First-principles data

MACE-MPA-0 (machine-learned potential) predicts that BVC2 (space group R3m) has a unit cell volume (hexagonal axes) of 107.2 Å³, a number of atoms in the cell of 12 and a volume per atom of 8.930 Å³.

SevenNet-l3i5 (machine-learned potential) predicts that Cu3BiO6 (space group Cmmm) has a cell volume of 229.8 Å³ and a number of formula units Z of 2.

GGA-PBEsol predicts that Ga2ScInO6 (space group P1) has a unit cell volume (Z = 2) of 239.5 Å³.

MEAM (force field) gives Mn10FeNiCo8 (space group I4/mmm) a cell volume V (Z = 2) of 458.5 Å³ and a volume per atom of 11.46 Å³.